formula  space group  functional  result
Ba₃GeS₃O₂  Cmm2  PBEsol+D3  unit-cell volume 455.7 Å³; number of formula units Z 2
ordered AlP₀.₄As₀.₂Sb₀.₄  R3m  HISS+SOC  unit cell volume (hexagonal axes) 721.6 Å³; number of atoms in the cell 30